First-principles data

Crystal; Space group; Functional; Interband ε2 (0.5 eV); Interband ε2 (0.75 eV); Interband ε2 (1 eV); Interband ε2 (1.25 eV); Interband ε2 (1.5 eV); Interband ε2 (2 eV)
EuIr2B2; Fddd; r2SCAN meta-GGA; 40; 39; 24; 19; 14; 11